With DFT-r2SCAN, we obtain for the iron palladium antimonide FePd6Sb (space group P4/mmm, No. 123) an ω_p of 2.47 eV, a root mean square (RMS) electron velocity on the Fermi surface of 3.23 ×10⁵ m/s, a bulk resistivity × electron mean free path of 28.8 ×10⁻¹⁶ Ω m², a ħω_p,min of 2.21 eV, an ω_p,max of 2.59 eV and a ρ_0λ along the best axis of 25.5 ×10⁻¹⁶ Ω m².
With DFT-r2SCAN, we obtain for the Fe-Pt-Zn compound Fe3Pt4Zn (space group Pmmm, No. 47) an ω_p of 3.13 eV, a root mean square (RMS) electron velocity on the Fermi surface of 3.33 ×10⁵ m/s, a bulk resistivity × electron mean free path of 17.6 ×10⁻¹⁶ Ω m², a ħω_p,min of 2.46 eV, an ω_p,max of 4.12 eV and a ρ_0λ along the best axis of 10.7 ×10⁻¹⁶ Ω m².
With DFT-r2SCAN, we obtain for AgNiCo4S8 (space group F-43m) an ω_p of 1.27 eV, a root mean square (RMS) electron velocity on the Fermi surface of 1.62 ×10⁵ m/s and a bulk resistivity × electron mean free path of 58.3 ×10⁻¹⁶ Ω m².
Calculations on the La-Pd-Au compound La2PdAu (space group Pmc21, No. 26) with DFT-r2SCAN yield an ω_p of 2.84 eV, a root mean square (RMS) electron velocity on the Fermi surface of 3.14 ×10⁵ m/s, a bulk resistivity × electron mean free path of 21.2 ×10⁻¹⁶ Ω m², a ħω_p,min of 2.58 eV, an ω_p,max of 2.97 eV and a ρ_0λ along the best axis of 20.3 ×10⁻¹⁶ Ω m².
With DFT-r2SCAN, we obtain for the Y-Au-In compound Y2AuIn8 (space group P4/mmm, No. 123) an ω_p of 4.69 eV, a root mean square (RMS) electron velocity on the Fermi surface of 7.50 ×10⁵ m/s, a bulk resistivity × electron mean free path of 17.9 ×10⁻¹⁶ Ω m², a ħω_p,min of 3.65 eV, an ω_p,max of 5.13 eV and a ρ_0λ along the best axis of 15.6 ×10⁻¹⁶ Ω m².
Calculations on the barium gold nitride Ba7Au2N2 (space group C2/m, No. 12) with DFT-r2SCAN yield an ω_p of 1.50 eV, a root mean square (RMS) electron velocity on the Fermi surface of 2.49 ×10⁵ m/s, a bulk resistivity × electron mean free path of 57.3 ×10⁻¹⁶ Ω m², a ħω_p,min of 1.32 eV, an ω_p,max of 1.81 eV and a ρ_0λ along the best axis of 39.9 ×10⁻¹⁶ Ω m².
With DFT-r2SCAN, we obtain for Nb3GaN (space group Cmcm) an ω_p of 3.75 eV, a root mean square (RMS) electron velocity on the Fermi surface of 4.19 ×10⁵ m/s, a bulk resistivity × electron mean free path of 15.9 ×10⁻¹⁶ Ω m², a ħω_p,min of 3.10 eV, an ω_p,max of 4.74 eV and a ρ_0λ along the best axis of 10.5 ×10⁻¹⁶ Ω m².
With DFT-r2SCAN, we obtain for the Ag-Au-Zn compound Ag3Au2Zn4 (space group C2/m, No. 12) an ω_p of 8.51 eV, a root mean square (RMS) electron velocity on the Fermi surface of 13.3 ×10⁵ m/s, a bulk resistivity × electron mean free path of 9.27 ×10⁻¹⁶ Ω m², a ħω_p,min of 7.72 eV, an ω_p,max of 8.89 eV and a ρ_0λ along the best axis of 8.62 ×10⁻¹⁶ Ω m².
Calculations on cubic CoSe2 (space group Pa-3, No. 205) with DFT-r2SCAN yield an ω_p of 2.51 eV, a root mean square (RMS) electron velocity on the Fermi surface of 3.94 ×10⁵ m/s, a bulk resistivity × electron mean free path of 33.6 ×10⁻¹⁶ Ω m² and a charge-current spin polarization P_j of 100 %.
With DFT-r2SCAN, we obtain for the zirconium cobalt arsenide ZrCoAs2 (space group P4/nmm, No. 129) an ω_p of 3.97 eV, a root mean square (RMS) electron velocity on the Fermi surface of 5.70 ×10⁵ m/s, a bulk resistivity × electron mean free path of 19.5 ×10⁻¹⁶ Ω m², a ħω_p,min of 2.13 eV, an ω_p,max of 4.62 eV and a ρ_0λ along the best axis of 14.9 ×10⁻¹⁶ Ω m².
Calculations on YMg2In (space group P4/mmm) with DFT-r2SCAN yield an ω_p of 4.89 eV, a root mean square (RMS) electron velocity on the Fermi surface of 6.70 ×10⁵ m/s, a bulk resistivity × electron mean free path of 14.7 ×10⁻¹⁶ Ω m², a ħω_p,min of 4.47 eV, an ω_p,max of 5.08 eV and a ρ_0λ along the best axis of 13.5 ×10⁻¹⁶ Ω m².
With DFT-r2SCAN, we obtain for the Ti-V-Fe compound TiV6Fe2 (space group C2/m, No. 12) an ω_p of 3.60 eV, a root mean square (RMS) electron velocity on the Fermi surface of 2.90 ×10⁵ m/s, a bulk resistivity × electron mean free path of 12.0 ×10⁻¹⁶ Ω m², a ħω_p,min of 2.87 eV, an ω_p,max of 4.40 eV and a ρ_0λ along the best axis of 8.15 ×10⁻¹⁶ Ω m².